Calculated properties

We ran GGA-PBEsol on CaAuAs (P4/nmm, no. 129) and found that its unit cell volume (6 atoms) is 127.5 Å³.
When As2S2Te (I4_1md, no. 109) is calculated with r2SCAN+D3(BJ), the unit cell volume (Z = 4) is 551.9 Å³.
We ran GGA-PBEsol on BaCaTi2O6 (Fm-3m, no. 225) and found that its unit cell volume is 478.2 Å³, its number of formula units Z is 4 and its volume per atom is 11.96 Å³.
We ran GGA-PBEsol on HgTe (P6_3/mmc, no. 194) and found that its cell volume (4 atoms) is 135.0 Å³.
We ran GGA-PBEsol on Cu2CdSiO4 (P-3m1) and found that its unit-cell volume (Z = 1) is 93.93 Å³ and its volume per atom is 11.74 Å³.
We ran r2SCAN+rVV10 on PdBiSb (F-43m) and found that its unit cell volume is 296.5 Å³, its number of formula units Z is 4 and its volume per atom is 24.71 Å³.
When KNa5Nb2O8 (P-4, no. 81) is calculated with r²SCAN, the unit cell volume (16 atoms) is 268.3 Å³ and the volume per atom is 16.77 Å³.
We ran SevenNet-0 (machine-learned potential) on SnO2 (P3_121, no. 152) and found that its unit cell volume (9 atoms) is 159.0 Å³.